Task: estimate the r²SCAN+rVV10 result for KVO₂ (space group No. 122).
Answer: magnetic moment 2.0 μB/formula unit

Task: estimate the r²SCAN+rVV10 result for NaVN₂ (space group No. 166).
Answer: net magnetic moment 0.00 μB/formula unit

Q: What does r2SCAN meta-GGA give for tetragonal iron hemiboride?
A: The magnetic moment is 4.64 μB per formula unit.

Q: What does HSE06 hybrid DFT give for Rh₅PtNi₂ (space group No. 8) (remark: another spin order may be lower)?
A: The magnetic moment is 4.88 μB per formula unit.